Calculated properties

Q: What does r2SCAN meta-GGA give for zirconium tantalum phosphide (ZrTaP) (space group Pnma, No. 62)?
A: The stiffness coefficient c44 is 134 GPa, the stiffness coefficient c55 is 91.7 GPa and the stiffness coefficient c66 is 147 GPa.

Task: estimate the MACE-MPA-0 (machine-learned potential) result for a neutral vacant Ag site (Va_{Ag}) (6-fold site) in SrAg₅ intermetallic (space group F4̄3m, No. 216) (24-atom cell, Ag-rich).
Answer: formation enthalpy 0.63 eV